Simulation summary

Compound	Space group	System	Method	Superconducting temperature by anisotropic Eliashberg theory in r2SCAN, with any correction for spin-orbit coupling [K]
LiSc4Al3	R-3m	-	anisotropic Eliashberg theory in r2SCAN	0.0
C1 Ge1 V2	P6_3/mmc	-	anisotropic Eliashberg theory in r2SCAN	3.3
As1 Ge1 Mo1	C2/m	spin-orbit: if heavy	anisotropic Eliashberg theory in r2SCAN	0.0
Al1 Ge2 La1	P-3m1	-	anisotropic Eliashberg theory in r2SCAN	5.0